Calculated properties

When Y$_3$GeOS (space group P2$_1$/m) is calculated with r²SCAN, the average Bader charge of Y is 1.78 e, the average Bader charge of Ge is -2.30 e, the average Bader charge of O is -1.45 e and the average Bader charge of S is -1.59 e. When Li$_3$NpAs$_2$ (space group P$\bar{3}$m1) is calculated with HSE, the calculated E$_g$ (one spin channel) is 1.44 eV. When free holes in HgGeS (space group P3m1) is calculated with HSE06 + SOC, the S (900 K, doping 1e+18 cm⁻³) is 377 uV/K, the S (900 K, doping 1e+19 cm⁻³) is 540 uV/K, the S (900 K, doping 1e+20 cm⁻³) is 349 uV/K and the S (900 K, doping 1e+21 cm⁻³) is 161 uV/K. When GaGeRuO$_6$ (space group P4$_2$nm) is calculated with HSE, the calculated bandgap is 1.78 eV. When Ni2RhPt3 (space group P4/mmm) is calculated with r²SCAN, the reflectivity at 450 nm is 66 %, the reflectivity at 550 nm is 70 %, the reflectivity at 633 nm is 73 % and the reflectivity at 650 nm is 73 %. When TaCrPt$_2$ (space group P4/mmm) is calculated with r²SCAN, the interband ε$_2$ at 3 eV is 23 and the interband ε$_2$ at 5 eV is 11. When B$_4$AsP$_3$ (space group P$\bar{4}$3m) is calculated with MACE-MPA-0 (machine-learned potential), the modulus of rigidity (Hill average) is 100.6 GPa, the Hill Young's modulus E$_H$ is 253.2 GPa, the frequency of the highest optical mode at Γ in the computed cell is 612.5 cm^-1, the ΔH$_{mix}$ relative to BP (F$\bar{4}$3m) and BAs (F$\bar{4}$3m) is 7.635 meV per atom, the polycrystalline Poisson's ratio ν (Hill average) is 0.258 and the hardness (Vickers, empirical estimate) is 15.19 GPa. We ran r²SCAN on NaGaF$_4$ (space group Pbcn) and found that its average Bader charge of Na is 0.91 e, its average Bader charge of Ga is 2.21 e and its average Bader charge of F is -0.78 e. We ran HSE on Mn$_2$FeO$_3$ (space group Ibam) and found that its max. atomic moment is 4.03 μB, its J$_s$ is 0.00 T and its energy of the lowest non-ferromagnetic order relative to the ferromagnetic state is -118 meV per magnetic atom. When an a-Ta$_{0.9}$Sm$_{0.1}$O$_{2.4}$/GaN stack is calculated with r²SCAN (remark: a learned potential made the glass), the insulator density is 6.884 g cm⁻³ and the optical permittivity of the dielectric is 3.879. When Ag$_2$ZnSnS$_3$ (space group P2$_1$) is calculated with r2SCAN+rVV10, the net magnetization is 0.00 μ_B/atom. When C40 CrSi$_2$ is calculated with LAK (remark: doubtful: it includes the strain energy of another functional's geometry), the enthalpy of formation is -0.06 eV atom⁻¹. When it is measured, the formation enthalpy is -23.1 kcal/mol (298 K). We ran r²SCAN on Fe$_6$Zn$_2$C (space group P4/mmm) and found that its interband ε$_2$ at 0.5 eV is 82, its interband ε$_2$ at 0.75 eV is 41, its interband ε$_2$ at 1 eV is 27, its interband ε$_2$ at 1.25 eV is 26, its interband ε$_2$ at 1.5 eV is 32 and its interband ε$_2$ at 2 eV is 18. When YAu$_2$Ge (space group Cmcm) is calculated with r²SCAN, the maximum ρλ over the transport axes is 31.1 ×10⁻¹⁶ Ω m². When Ca$_2$CuIn (space group P4/mmm) is calculated with r²SCAN, the elastic stiffness C11 is 63.0 GPa, the elastic stiffness C12 is 18.3 GPa, the elastic stiffness C13 is 34.5 GPa, the elastic stiffness C33 is 58.4 GPa, the elastic stiffness C44 is 33.3 GPa and the elastic stiffness C66 is 25.8 GPa. We ran r2SCAN+rVV10 on KBa$_2$O (space group Cmme) and found that its EFG asymmetry parameter η at the K site is 0.24 and its EFG asymmetry parameter η at the Ba site is 0.64.